compound, space group, functional, remark, result
γ-PdCl2, -, rVV10, -, cell volume (Z = 2) 135.1 Å³
InSb2S4Cl, #12, optB86b-vdW, -, cell volume V (Z = 4) 776.0 Å³
orthorhombic CrN, #59, PBE, -, cell volume 35.00 Å³; number of atoms in the cell 4
cubic GeSe, -, LDA, -, unit cell volume (Z = 4) 167.8 Å³; volume per atom 20.97 Å³
CoRh2Nb, #123, SevenNet-0 (machine-learned potential), -, volume of the unit cell (Z = 1) 56.36 Å³
FePTe4, #12, rev-vdW-DF2, -, cell volume V 296.0 Å³; number of formula units Z 2; volume per atom 24.66 Å³
Nb2TiScC3N, #129, r²SCAN, -, volume of the conventional unit cell 176.3 Å³; number of formula units Z 2; volume per atom 11.02 Å³
Sn2Si2CGe3, #38, r²SCAN, -, unit-cell volume (Z = 2) 344.5 Å³
icosahedral boron arsenide (B6As), -, r²SCAN, -, unit cell volume (hexagonal axes) 387.2 Å³; number of atoms in the cell 42
Ca2NiGe3, Pnnm, PBE, -, cell volume V 495.4 Å³; number of formula units Z 4
HfCl3, #193, r2SCAN+rVV10, -, unit cell volume 205.3 Å³; number of atoms in the cell 8
Al3PAs2, #119, PET-OMat-S (machine-learned potential), -, unit-cell volume 271.3 Å³; number of atoms in the cell 12
Zn2Au2Pd, #166, PBEsol, -, "unit cell volume (hexagonal axes, Z = 3) 226.6 Å³"
Ni3Ir3Mo4, #156, PBEsol, -, cell volume V (Z = 1) 136.9 Å³; volume per atom 13.69 Å³
TaZr2C3, #62, r²SCAN, -, cell volume 295.7 Å³; number of atoms in the cell 24
Nb2Ca4Se9, #176, PBEsol, -, cell volume (Z = 2) 817.2 Å³
NbAlO4, #31, MACE-MPA-0 (machine-learned potential), -, volume of the conventional unit cell 165.2 Å³; number of formula units Z 2; volume per atom 13.77 Å³
Li3Sc3Pt2Sn3, P3m1, r²SCAN, -, unit cell volume (Z = 1) 199.4 Å³
Bi2Ca4Se2S5, #166, r²SCAN, -, "conventional cell volume (hexagonal axes, Z = 3) 1000 Å³"
TiAlN2, I-42d, LDA, -, volume of the unit cell 175.7 Å³; number of formula units Z 4
Co, #139, EAM (force field), doubtful: it relaxed to a cell whose proportions differ from the given one's by over 8%, cell volume V (2 atoms) 22.22 Å³
RhNb8Si2Sb4, #121, r²SCAN, -, unit cell volume (Z = 2) 543.9 Å³; volume per atom 18.13 Å³
Bi3Ba, #221, r2SCAN+rVV10, -, cell volume V (Z = 1) 133.3 Å³
BiCaAsO6, #149, r2SCAN+D3(BJ), -, unit cell volume (9 atoms) 116.4 Å³
PbAu2Ca2, #127, r²SCAN, -, cell volume (Z = 2) 248.9 Å³
ordered Sn0.2Ge0.8, #88, r2SCAN+rVV10, -, unit cell volume (20 atoms) 496.0 Å³; volume per atom 24.80 Å³
Ag2SeF6, P42/mnm, r²SCAN, -, volume of the unit cell (18 atoms) 287.8 Å³; volume per atom 15.99 Å³
Sc6UC6, #148, r²SCAN, -, "volume of the conventional unit cell (hexagonal axes, 39 atoms) 572.9 Å³; volume per atom 14.69 Å³"
Rb2PoCl6, Fm-3m, r2SCAN+SOC, -, unit-cell volume (36 atoms) 1131 Å³; volume per atom 31.43 Å³
MgSbSe2I, C2/m, r2SCAN+SOC, -, cell volume 569.6 Å³; number of atoms in the cell 20
CaMgSb2, Pmmn, r²SCAN, -, volume of the conventional unit cell 222.5 Å³; number of formula units Z 2
Ni2CoPtSi2, #99, rev-vdW-DF2, -, cell volume V 72.29 Å³; number of atoms in the cell 6; volume per atom 12.05 Å³